BEEF-vdW, on RPBE's structures predicts that the (111) facet of L12 Pt$_3$Sc (space group #221) has an adsorption energy of O by BEEF-vdW of 0.24 eV, an adsorption energy of CO by BEEF-vdW of -1.57 eV and an adsorption energy of O less that of CO by BEEF-vdW of 1.81 eV.